Calculated properties

- C5H6BiCl4N (Cc), electrons: r2SCAN with spin–orbit coupling thermoelectric power at 900 K and a carrier density of 1e+18 cm⁻³ -725 μV K⁻¹, thermoelectric power at 900 K and a carrier density of 1e+19 cm⁻³ -527 μV K⁻¹, thermoelectric power at 900 K and a carrier density of 1e+20 cm⁻³ -329 μV K⁻¹, thermoelectric power at 900 K and a carrier density of 1e+21 cm⁻³ -134 μV K⁻¹
- strontium zincate (Pnma), conduction electrons: HSE06 with spin–orbit coupling thermoelectric power at 900 K and a carrier density of 1e+18 cm⁻³ -500 μV K⁻¹, thermoelectric power at 900 K and a carrier density of 1e+19 cm⁻³ -305 μV K⁻¹, thermoelectric power at 900 K and a carrier density of 1e+20 cm⁻³ -131 μV K⁻¹
- GaAlP2 (I-42d), holes: r2SCAN with spin–orbit coupling thermoelectric power at 900 K and a carrier density of 1e+18 cm⁻³ 709 μV K⁻¹, thermoelectric power at 900 K and a carrier density of 1e+19 cm⁻³ 510 μV K⁻¹, thermoelectric power at 900 K and a carrier density of 1e+20 cm⁻³ 314 μV K⁻¹, thermoelectric power at 900 K and a carrier density of 1e+21 cm⁻³ 136 μV K⁻¹
- ordered AgAlSe<sub>0.5</sub>S<sub>1.5</sub> (C2), p-type carriers: HSE06 with spin–orbit coupling thermoelectric power at 900 K and a carrier density of 1e+18 cm⁻³ 808 μV K⁻¹, thermoelectric power at 900 K and a carrier density of 1e+19 cm⁻³ 610 μV K⁻¹, thermoelectric power at 900 K and a carrier density of 1e+20 cm⁻³ 411 μV K⁻¹, thermoelectric power at 900 K and a carrier density of 1e+21 cm⁻³ 212 μV K⁻¹
- Cu<sub>2</sub>HgSiTe<sub>2</sub>Se<sub>2</sub> (C2), p-type carriers: HSE06 with spin–orbit coupling thermoelectric power at 900 K and a carrier density of 1e+18 cm⁻³ 486 μV K⁻¹, thermoelectric power at 900 K and a carrier density of 1e+19 cm⁻³ 401 μV K⁻¹, thermoelectric power at 900 K and a carrier density of 1e+20 cm⁻³ 232 μV K⁻¹, thermoelectric power at 900 K and a carrier density of 1e+21 cm⁻³ 119 μV K⁻¹
- ditantalum pentoxide (C2/m), conduction electrons: r2SCAN with spin–orbit coupling thermoelectric power at 900 K and a carrier density of 1e+18 cm⁻³ -668 μV K⁻¹, thermoelectric power at 900 K and a carrier density of 1e+19 cm⁻³ -471 μV K⁻¹, thermoelectric power at 900 K and a carrier density of 1e+20 cm⁻³ -283 μV K⁻¹, thermoelectric power at 900 K and a carrier density of 1e+21 cm⁻³ -132 μV K⁻¹
- BaAl<sub>2</sub>Si<sub>2</sub> (Cmcm), p-type carriers: r2SCAN with spin–orbit coupling (remark: The undoped crystal's own electrons and holes change the coefficient by 10 μV/K or more up to 10²¹ per cm³ at 300 K, up to 10²¹ at 600 K and up to 10²¹ at 900 K, and the second set's often at heavier doping and lower temperature too. Those values, of which some even have their sign reversed, hang on the overlap, and on giving electrons and holes the same relaxation time. r2SCAN can close a real gap) thermoelectric power at 900 K and a carrier density of 1e+20 cm⁻³ -2 μV K⁻¹
- Sn2O(CN2) (Pccn), holes: HSE06 with spin–orbit coupling thermoelectric power at 900 K and a carrier density of 1e+18 cm⁻³ 581 μV K⁻¹, thermoelectric power at 900 K and a carrier density of 1e+19 cm⁻³ 384 μV K⁻¹, thermoelectric power at 900 K and a carrier density of 1e+20 cm⁻³ 196 μV K⁻¹, thermoelectric power at 900 K and a carrier density of 1e+21 cm⁻³ 67 μV K⁻¹
- CaMoN3 (C2/m), electrons: r2SCAN with spin–orbit coupling (remark: The undoped crystal's own electrons and holes change the coefficient by 10 μV/K or more up to 10¹⁹ per cm³ at 900 K, and the second set's often at heavier doping and lower temperature too. Those values hang on the gap, and on giving electrons and holes the same relaxation time. r2SCAN usually makes a gap too narrow. HSE06 gives these bands a gap of 1.73 eV) thermoelectric power at 900 K and a carrier density of 1e+18 cm⁻³ -154 μV K⁻¹, thermoelectric power at 900 K and a carrier density of 1e+19 cm⁻³ -594 μV K⁻¹, thermoelectric power at 900 K and a carrier density of 1e+20 cm⁻³ -438 μV K⁻¹, thermoelectric power at 900 K and a carrier density of 1e+21 cm⁻³ -239 μV K⁻¹
- orthorhombic lanthanum disulphide, conduction electrons: r2SCAN with spin–orbit coupling (remark: The undoped crystal's own electrons and holes change the coefficient by 10 μV/K or more up to 10¹⁸ per cm³ at 900 K, and the second set's often at heavier doping and lower temperature too. Those values hang on the gap, and on giving electrons and holes the same relaxation time. r2SCAN usually makes a gap too narrow. HSE06 gives these bands a gap of 1.30 eV) thermoelectric power at 900 K and a carrier density of 1e+18 cm⁻³ -451 μV K⁻¹, thermoelectric power at 900 K and a carrier density of 1e+19 cm⁻³ -335 μV K⁻¹, thermoelectric power at 900 K and a carrier density of 1e+20 cm⁻³ -154 μV K⁻¹
- Sc<sub>3</sub>VO<sub>7</sub> (C222<sub>1</sub>), conduction electrons: r2SCAN with spin–orbit coupling thermoelectric power at 900 K and a carrier density of 1e+18 cm⁻³ -780 μV K⁻¹, thermoelectric power at 900 K and a carrier density of 1e+19 cm⁻³ -582 μV K⁻¹, thermoelectric power at 900 K and a carrier density of 1e+20 cm⁻³ -384 μV K⁻¹, thermoelectric power at 900 K and a carrier density of 1e+21 cm⁻³ -194 μV K⁻¹
- Cu<sub>2</sub>TiS<sub>3</sub> (C2/m), conduction electrons: r2SCAN with spin–orbit coupling (remark: The undoped crystal's own electrons and holes change the coefficient by 10 μV/K or more up to 10¹⁹ per cm³ at 600 K and up to 10²⁰ at 900 K, and the second set's often at heavier doping and lower temperature too. Those values, of which some even have their sign reversed, hang on the gap, and on giving electrons and holes the same relaxation time. r2SCAN usually makes a gap too narrow) thermoelectric power at 900 K and a carrier density of 1e+20 cm⁻³ -208 μV K⁻¹, thermoelectric power at 900 K and a carrier density of 1e+21 cm⁻³ -97 μV K⁻¹